K2NaGaP2 (potassium sodium gallium phosphide) (Ibam) | r²SCAN+rVV10 | modulus of rigidity 17.8 GPa | tensile modulus 44.2 GPa | Poisson's ratio ν 0.24 | density 2.59 g/cc | bulk modulus 28.4 GPa | universal anisotropy index A^U 0.53; vs experiment: density = 2.521 g/cm³ (orthorhombic, X-ray density)